Q: What does r²SCAN give for orthorhombic ZrVAl (Imma, orthorhombic)?
A: The conventional cell volume is 214.7 Å³, the number of atoms in the cell is 12 and the volume per atom is 17.89 Å³.

Task: estimate the PBEsol result for monoclinic HfMoSb4 (Cm, monoclinic).
Answer: cell volume 268.7 Å³ and number of atoms in the cell 12

Q: What does r²SCAN give for tetragonal Ru5PdSi4 (P4/mmm, tetragonal)?
A: The unit cell volume (Z = 1) is 127.9 Å³ and the volume per atom is 12.79 Å³.

Task: estimate the PBE result for rhombohedral CaGa2 (R-3m, rhombohedral).
Answer: volume of the unit cell (hexagonal axes) 457.4 Å³, number of formula units Z 6 and volume per atom 25.41 Å³

Q: What does rev-vdW-DF2 give for trigonal Sn3PtS3Se5 (P3m1, trigonal)?
A: The unit-cell volume is 283.4 Å³, the number of atoms in the cell is 12 and the volume per atom is 23.62 Å³.

Task: estimate the r²SCAN result for orthorhombic NaAgZnCl4 (Imma, orthorhombic).
Answer: conventional cell volume 647.1 Å³ and number of formula units Z 4

Task: estimate the rev-vdW-DF2 result for cubic IrSn2 (Fm-3m, cubic).
Answer: unit cell volume 262.4 Å³, number of atoms in the cell 12 and volume per atom 21.87 Å³

Q: What does SevenNet-0 (machine-learned potential) give for Lu2Si2O7 (P21/c)?
A: The cell volume V (22 atoms) is 276.7 Å³.

Q: What does HSE06+D3 give for Mg3RuI8 (P-3m1)?
A: The unit cell volume is 367.6 Å³ and the number of atoms in the cell is 12.

Task: estimate the r²SCAN result for hexagonal WMnAl4 (P6422, hexagonal).
Answer: unit cell volume 268.7 Å³, number of formula units Z 3 and volume per atom 14.93 Å³

Q: What does HSE06 give for tetragonal Sr2TiPtO6 (I4/m, tetragonal)?
A: The volume of the unit cell (20 atoms) is 240.2 Å³.

Task: estimate the HSE06 result for rhombohedral Ti2YS (R3m, rhombohedral).
Answer: cell volume V (hexagonal axes, Z = 3) 242.5 Å³ and volume per atom 20.21 Å³

Task: estimate the r²SCAN result for monoclinic LiZn2O(BO3) (Pc, monoclinic).
Answer: cell volume V (16 atoms) 164.6 Å³

Task: estimate the LDA result for rhombohedral CdMg6Se2Te5 (R3m, rhombohedral).
Answer: conventional cell volume (hexagonal axes, Z = 3) 1303 Å³

Task: estimate the r²SCAN result for tetragonal AuAlSe2 (I-42d, tetragonal).
Answer: cell volume V (Z = 4) 387.4 Å³

Q: What does HSE06 give for Zn2SSe (P-4m2)?
A: The unit cell volume (8 atoms) is 172.1 Å³.

Q: What does r2SCAN+rVV10 give for triclinic Y7Te8I5 (P1, triclinic)?
A: The cell volume V (Z = 1) is 746.0 Å³ and the volume per atom is 37.30 Å³.

Task: estimate the LDA result for cubic YCd (Pm-3m, cubic).
Answer: cell volume V (2 atoms) 48.17 Å³ and volume per atom 24.08 Å³

Q: What does PET-MAD-S 1.6 (machine-learned potential) give for ZnGeN2 (P21/c)?
A: The volume of the conventional unit cell (Z = 4) is 191.2 Å³.

Task: estimate the r²SCAN result for CoNi3Si8 (Pmmm).
Answer: volume of the unit cell 153.0 Å³ and number of atoms in the cell 12

Q: What does r²SCAN give for cubic NbCo2Ag (Fm-3m, cubic)?
A: The unit cell volume (Z = 4) is 215.1 Å³.

Task: estimate the PET-OMAD-S (machine-learned potential) result for monoclinic Sc4InBN6 (Cm, monoclinic).
Answer: unit-cell volume (Z = 2) 269.1 Å³

Task: estimate the PET-OMAD-S (machine-learned potential) result for trigonal Sn5Si3 (P3m1, trigonal).
Answer: unit cell volume 229.3 Å³ and number of formula units Z 1

Task: estimate the r²SCAN result for hexagonal LaPd3 (P63/mmc, hexagonal).
Answer: cell volume 150.3 Å³ and number of atoms in the cell 8

Q: What does r²SCAN give for monoclinic HfTi4N4 (C2/m, monoclinic)?
A: The cell volume is 198.9 Å³, the number of atoms in the cell is 18 and the volume per atom is 11.05 Å³.

Task: estimate the PET-OMat-S (machine-learned potential) result for TlGa4AlP6 (P3m1).
Answer: unit cell volume (Z = 1) 263.8 Å³

Q: What does r2SCAN+U give for monoclinic Na2Np2O7 (P21/c, monoclinic)?
A: The unit-cell volume (Z = 2) is 316.4 Å³ and the volume per atom is 14.38 Å³.

Task: estimate the PBEsol result for cubic NiLu2S4 (Fd-3m, cubic) (remark: not the ground state).
Answer: unit cell volume 1165 Å³ and number of formula units Z 8

Q: What does SevenNet-l3i5 (machine-learned potential) give for rhombohedral Ag4As4Se7S (R3m, rhombohedral)?
A: The cell volume (hexagonal axes) is 1046 Å³, the number of formula units Z is 3 and the volume per atom is 21.79 Å³.

Task: estimate the r²SCAN result for Ti2Ni12P7 (P-6).
Answer: unit cell volume 239.0 Å³ and number of atoms in the cell 21

Q: What does r2SCAN+rVV10 give for LuBiO4 (I41/amd)?
A: The volume of the unit cell (24 atoms) is 354.2 Å³.

Q: What does HSE06 give for cubic TaMn4Pt (F-43m, cubic)?
A: The unit cell volume is 292.1 Å³, the number of formula units Z is 4 and the volume per atom is 12.17 Å³.